DFT results

1. NbZn (space group P21/m): DFT-r2SCAN electron-phonon resistivity at 300 K 31.7 micro-ohm cm